Compound, Symmetry, Theory, Remark, Result, experiment
Ge2SeS3, Cm, r2SCAN and r2SCAN+rVV10, signs depend on the cell's orientation, 31 component of the linear electro-optic tensor r 0.09 pm/V; 13 component of the linear electro-optic tensor r -0.08 pm/V; 62 component of the linear electro-optic tensor r -0.07 pm/V; 21 component of the linear electro-optic tensor r -0.02 pm/V, -
Nd4MgIr, F-43m, r2SCAN, -, superconducting gap parameter Δ without local 4f moments 0.12 meV; London penetration depth λ_L without 4f magnetic moments 140 nm; superconducting coherence length without 4f magnetic moments 230 nm; phonon-enhanced Sommerfeld coefficient 19 mJ/(K² mol of formula units); density of states at the Fermi level for both spins 0.86 per eV per atom; plasma energy ħω_p 1.8 eV, -
C12H32S2Si4, P-1, r2SCAN+rVV10, -, energy above the convex hull 116 meV per atom; atomisation energy per atom 4.03 eV per atom; density 1.20 g/cc, -
a-Hf0.9P0.1O2.05/monolayer MoS2 insulator-semiconductor interface, -, r2SCAN with hybrid band edges, a learned potential made the glass; this method failed its lab check, electron injection barrier 2.424 eV; hole injection barrier 1.885 eV, -
Zr2Ni2P3, C2/m, r2SCAN, -, ⟨q_Bader⟩(Zr) 1.71 e; ⟨q_Bader⟩(Ni) 0.00 e; ⟨q_Bader⟩(P) -1.14 e, -
Zr6RhZn, R-3, r2SCAN, -, ω_p 3.17 eV; Fermi velocity v_F (rms) 2.69 ×10⁵ m/s; ρ_0 × λ 14.4 ×10⁻¹⁶ Ω m²; lowest free-carrier plasma energy 3.17 eV; largest principal plasma frequency 3.18 eV; electrical resistivity times electron mean free path (ρ·λ) for transport along the best axis 14.4 ×10⁻¹⁶ Ω m², -
ameghinite (NaB3O3(OH)4), -, r2SCAN, -, minimum H–O interatomic distance 0.98 Å; minimum B–O interatomic distance 1.35 Å; minimum Na–O interatomic distance 2.38 Å, -
CaZn2As2, P-3m1, r2SCAN, -, energy above the convex hull 0.0 meV per atom; atomisation energy per atom 2.96 eV per atom; density 5.12 g/cc, "density = 5.06 g/cm³ (CaAl2Si2 type, X-ray density, X-ray diffraction)"
MgZr2O5, C2/m, r2SCAN, -, ΔE_f -3.41 eV per atom, -
BaLaCu4, P6/mmm, HSE06, -, wavenumber of the lowest-lying optical phonon at the Brillouin zone centre (negative if imaginary) 53.35 1/cm, -
Co4AlGe3, R3, r2SCAN, -, ρλ product along the least favorable axis 34.4 ×10⁻¹⁶ Ω m²; spin polarisation of the current 100 %, -
face-centered cubic Au (111)/tetragonal Hf2Ge (112), -, r2SCAN+rVV10, -, work of separation 3.58 J/m²; shortest film–substrate distance 2.58 Å; interfacial contact potential 1.97 eV, -